Calculated properties

* HfSiO4 in I41/amd, vacancy of Hf next to a vacancy of O: HSE06 hybrid DFT (remark: the host may rearrange around v_Hf–v_O(+3); v_Hf–v_O(+3) may not be converged; shallow levels aren't counted) maximum stable defect charge q 3 e
* stannite-type copper magnesium tin sulfide: r2SCAN meta-GGA Δa/a0 in percent at a ΔV/V0 of 1% 0.32, relative change in cell parameter c (%) for a relative volume change of 1% 0.36
* La3BO3N2 in Pnma, B vacancy, in the growth that favours it most: r2SCAN with HSE06 band edges formation energy E_f of the defect with charge +3 for a Fermi level at the top of the valence band 0.30 eV, formation energy E_f of the defect with charge +2 for a Fermi level at the top of the valence band 1.08 eV, formation energy E_f of the defect with charge +1 for a Fermi level at the top of the valence band 2.21 eV, formation energy E_f of the defect with charge 0 for a Fermi level at the top of the valence band 3.71 eV, formation energy E_f of the defect with charge -2 for a Fermi level at the top of the valence band 7.62 eV, formation energy E_f of the defect with charge -3 for a Fermi level at the top of the valence band 9.40 eV
* TiIrRhIn in I-4m2, +1% biaxial strain in the (001) plane: GGA-PBEsol density of states N(E) averaged over approximately EF ± 0.2 eV 0.305 states/eV per atom, mean magnitude of the group velocity on the Fermi surface 5.993 10⁵ m/s, strain energy Es 2.367 meV per atom, half-trace of the in-plane stress tensor (compression negative) 2.615 GPa
* Fr2Se in Fm-3m, (110) surface, 8.9 Å film: GAM CBM depth below vacuum 2.3 eV
* Sr2CrN3 in P-1, C incorporated on the N sublattice, Wyckoff 2i, x = 0.31, y = 0.92, z = 0.49, growth conditions giving the defect its lowest formation energy: r2SCAN with HSE06 band edges formation energy with the Fermi level at midgap 0.54 eV
* Co5Ir in Pmmn: r2SCAN meta-GGA magnitude of ms(Co) with SOC 2.03 μ_B, magnitude of ms(Ir) with SOC 0.83 μ_B, total spin magnetic moment with spin-orbit coupling 10.44 μB per formula unit
* Na2MnSc2S6 in C2/m: r2SCAN meta-GGA magnetization M 0.3 μ_B/atom
* ScHf3As4 in I4/mmm: r2SCAN meta-GGA unscreened Drude plasma energy 5.32 eV, lowest unscreened intraband plasma energy over electric-field directions 3.89 eV, position of the lowest plasmon resonance 19.12 eV, solar absorptance αs (opaque) 47 %, visible light transmittance of a 10 nm film 42 %, spectral width of the indefinite-permittivity range 0.00 eV
* P2Te2O9 in Cc, at a temperature of 600 K: r2SCAN meta-GGA percentage ratio of third-order to harmonic forces under classical thermal sampling 18, four-phonon percentage of the total scattering rate of heat-carrying phonons 34, 100 × κC/(κP + κC) 41
* AgAu4Ge in Amm2: r2SCAN meta-GGA real part of the dielectric function at 633 nm -18, Im(ε) at 633 nm 16
* cesium thiocyanate in Pnma, Cl incorporated on the S sublattice: DD-RSH-CAM transition level (-1/+1) above Ev 2.75 eV, transition level (-1/+1) below Ec 4.57 eV